First-principles data

According to r2SCAN meta-GGA, monoclinic Ca2Au2ZnIn3 in Cm has a field gradient Vzz (Zn) of 2.27 ×10²¹ V/m², a field gradient's asymmetry (Zn) of 0.48, a quadrupole coupling size (Zn) of 6.69 MHz and a highest NQR line (Zn) of 1.93 MHz.

At the r2SCAN meta-GGA level, cubic K6Na14MgTl18 in Pm-3 shows a distance to the next valence band of 0.00 eV.

At the DFT (PBEsol) level, rhombohedral Ba4N2HI in R-3m shows a formation energy of -0.89 eV/atom.

At the r2SCAN meta-GGA level, monoclinic TbYO2(OH)2 in Pm shows an electron density of states mass of 0.49 m_e, an effective density of conduction states at 300 K of 8.6e+18 per cm³, a distance to the next conduction band of 0.44 eV, a hole mass of 1.7 m_e, a hole density of states mass of 2.3 m_e and an effective density of valence states at 300 K of 9e+19 per cm³.

At the r2SCAN meta-GGA level, K3AgMg2F9 in C2/m shows an electron density of states mass of 10 m_e, an effective density of conduction states at 300 K of 8.1e+20 per cm³, a distance to the next conduction band of its spin of 4.59 eV, a hole mass of 7.5 m_e, a hole density of states mass of 10 m_e and an effective density of valence states at 300 K of 8.1e+20 per cm³.

At the r2SCAN meta-GGA level, NbGe2 in P6422 shows a states at the Fermi level per eV per atom of its element (Nb 4d) of 0.99, a states at the Fermi level per eV per atom of its element (Ge 4s) of 0.033 and a states at the Fermi level per eV per atom of its element (Ge 4p) of 0.16.

According to r2SCAN+rVV10, trigonal CsPbDyI6 in P312 has a volume of 49.9 Å³/atom.

According to r2SCAN+U, triclinic K2GeVF6 in P-1 has a mean field temperature of 1.8 K, a Curie Weiss temperature of 1.8 K and a magnon bandwidth of 0.55 meV.

At the r2SCAN+rVV10 level, amorphous Si20Sr11.8Zr7.4O49.3N11.6 (remark: a learned potential made the glass; this method failed its lab check; its conductivities tend to be low) shows a Allen-Feldman thermal conductivity (100 K) of 0.370 W/(m K), a Allen-Feldman thermal conductivity (150 K) of 0.483 W/(m K), a Allen-Feldman thermal conductivity (200 K) of 0.559 W/(m K), a Allen-Feldman thermal conductivity (250 K) of 0.613 W/(m K), a Allen-Feldman thermal conductivity (400 K) of 0.707 W/(m K) and a Allen-Feldman thermal conductivity (500 K) of 0.741 W/(m K).

At the HSE06 hybrid DFT level, hexagonal ordered W0.875Mo0.125Se2(0001) in P-6m2 (terminated by 4 Se, with W3Mo beneath, from the bulk band edges) shows a surface electron affinity of 3.73 eV.

According to MACE-MPA-0+D3(BJ) (machine-learned potential), a 2D sheet of monoclinic MgV2O2F8 in C2/m (1 layer) has a cleavage energy of -0.11 J/m2.

According to HSE06 hybrid DFT, cubic Cu6VWSe8 in F-43m has a calculated band gap with spin-orbit coupling of 1.23 eV.